MACE-MPA-0 (machine-learned potential) predicts that Mg4Sn2SiGeO12 in R3 has a volume of the unit cell (hexagonal axes) of 623.4 Å³, a number of formula units Z of 3 and a volume per atom of 10.39 Å³.
r2SCAN gives Li2CuP4O12 in P-1, #2 a cell volume V of 225.2 Å³ and a number of formula units Z of 1.
PBEsol gives tetragonal YOF in P4/nmm a unit cell volume (6 atoms) of 78.74 Å³.
mBEEF gives HfTeH2 in R3m, #160 a conventional cell volume (hexagonal axes) of 162.0 Å³, a number of atoms in the cell of 12 and a volume per atom of 13.50 Å³.
LDA gives cubic trivanadium silicide a unit cell volume (Z = 2) of 97.76 Å³.
PBEsol gives Ta3BC3 in Imm2, #44 a volume of the unit cell of 144.9 Å³ and a number of formula units Z of 2.
r2SCAN gives TlTaSe2 in P-6m2 a volume of the conventional unit cell of 94.72 Å³, a number of formula units Z of 1 and a volume per atom of 23.68 Å³.
MS2 gives Na2Te in Fm-3m a unit-cell volume of 381.0 Å³, a number of atoms in the cell of 12 and a volume per atom of 31.75 Å³.